Task: estimate the DFT-r2SCAN result for SiGe3 [I-42d].
Answer: unit cell volume 352.6 Å³ and number of formula units Z 4

Q: What does PET-MAD-S 1.6 (machine-learned potential) give for Rh7Al [Fm-3m]?
A: The unit cell volume is 435.8 Å³, the number of formula units Z is 4 and the volume per atom is 13.62 Å³.

Q: What does DFT-r2SCAN give for W2NiPt3 [Pmmm]?
A: The unit cell volume is 173.8 Å³, the number of atoms in the cell is 12 and the volume per atom is 14.48 Å³.

Q: What does SevenNet-l3i5 (machine-learned potential) give for HfSn3S8 [I-42m, No. 121]?
A: The unit cell volume is 533.8 Å³, the number of atoms in the cell is 24 and the volume per atom is 22.24 Å³.

Q: What does DFT-r2SCAN give for TaNbCo [P4/nbm, No. 125]?
A: The unit cell volume is 368.4 Å³ and the number of atoms in the cell is 24.

Task: estimate the DFT-r2SCAN result for NaPd2Al [Fm-3m, No. 225].
Answer: unit cell volume (Z = 4) 242.9 Å³

Q: What does r²SCAN+U give for KCrSn2O6 [Pm]?
A: The unit cell volume is 316.8 Å³ and the number of formula units Z is 2.

Task: estimate the PBE+D3 result for Al2NP [R3m].
Answer: unit cell volume (hexagonal axes) 182.5 Å³ and number of formula units Z 3

Q: What does DFT-r2SCAN give for AgAlHBr3 [P1, No. 1]?
A: The unit cell volume (Z = 1) is 176.2 Å³.

Q: What does DFT-r2SCAN give for Au2Al [P63/mmc]?
A: The unit cell volume (Z = 2) is 99.38 Å³ and the volume per atom is 16.56 Å³.

Task: estimate the DFT-r2SCAN result for CoTiRhSe4 [Cm, No. 8].
Answer: unit cell volume (Z = 2) 262.2 Å³

Q: What does r²SCAN+U give for K3MoF6 [Fm-3m, No. 225]?
A: The unit cell volume is 734.4 Å³ and the number of atoms in the cell is 40.

Q: What does PET-OMat-S (machine-learned potential) give for Fe2Ru2Pt4Ni5 [Cm, No. 8]?
A: The unit cell volume (Z = 2) is 340.1 Å³.

Task: estimate the r²SCAN+U result for K2ScCrO4 [P2/m].
Answer: unit cell volume (8 atoms) 102.6 Å³

Task: estimate the DFT-PBEsol result for Na2LaAgI6 [P-3m1, No. 164].
Answer: unit cell volume 568.1 Å³ and number of formula units Z 1

Task: estimate the DFT-PBEsol result for Ca2OsO6 [P-3, No. 147].
Answer: unit cell volume (9 atoms) 103.7 Å³ and volume per atom 11.53 Å³

Q: What does r²SCAN+rVV10 give for KLiTe [P4/nmm, No. 129]?
A: The unit cell volume is 176.6 Å³, the number of atoms in the cell is 6 and the volume per atom is 29.43 Å³.

Q: What does DFT-HSE06 give for Pd6TeS [Amm2, No. 38] (remark: doubtful: it relaxed to a cell whose proportions differ from the given one's by over 8%)?
A: The unit cell volume (16 atoms) is 271.1 Å³.

Task: estimate the DFT-r2SCAN result for Zr3NiGe2Si2 [Pmm2].
Answer: unit cell volume (8 atoms) 137.6 Å³

Task: estimate the MACE-MPA-0 (machine-learned potential) result for Ti4InAlO2 [P-6m2, No. 187].
Answer: unit cell volume 109.0 Å³ and number of formula units Z 1

Task: estimate the DFT-r2SCAN result for Mn5Ni8Sn3 [R-3m, No. 166].
Answer: unit cell volume (hexagonal axes) 641.3 Å³ and number of formula units Z 3

Q: What does r²SCAN+rVV10 give for C12H12CuN8 [P-1]?
A: The unit cell volume is 637.6 Å³ and the number of atoms in the cell is 66.

Q: What does DFT-HSE06 give for Mg2BeZn2Te5 [I-4m2, No. 119]?
A: The unit cell volume is 585.7 Å³, the number of formula units Z is 2 and the volume per atom is 29.28 Å³.

Task: estimate the HSE12 result for GaAl2BP4 [R3m, No. 160].
Answer: unit cell volume (hexagonal axes, Z = 3) 436.2 Å³